First-principles data

At the PET-OMAD-S (machine-learned potential) level, Cu2HgSeSiTe3 (#1) shows a G_VRH of 15.59 GPa, an E_Hill of 42.15 GPa, a VRH Poisson's ratio of 0.351, a longitudinal wave speed cL in a polycrystal of 3.250 km/s, a polycrystalline transverse sound velocity of 1.555 km/s and an elastic-constant Debye temperature TD of 175.0 K. According to PET-OMat-S (machine-learned potential), Cd2Cl12KRbRu2 (#5) has a G_VRH of 6.40 GPa, an E_Hill of 16.95 GPa, a VRH Poisson's ratio of 0.324, a longitudinal wave speed cL in a polycrystal of 2.871 km/s, a polycrystalline transverse sound velocity of 1.466 km/s and an elastic-constant Debye temperature TD of 156.9 K. At the PET-OMat-S (machine-learned potential) level, Ag2SbSe4Sn (#10) shows a G_VRH of 18.90 GPa, an E_Hill of 51.08 GPa, a VRH Poisson's ratio of 0.351, a longitudinal wave speed cL in a polycrystal of 3.509 km/s, a polycrystalline transverse sound velocity of 1.680 km/s and an elastic-constant Debye temperature TD of 195.2 K. According to GFN1-xTB (tight binding), Al4BAs5 (R3m) has a G_VRH of 27.28 GPa, an E_Hill of 73.43 GPa, a single-crystal elastic constant C11 of 118.2 GPa, a single-crystal elastic constant C12 of 62.78 GPa, a single-crystal elastic constant C13 of 50.98 GPa and a single-crystal elastic constant C33 of 151.4 GPa.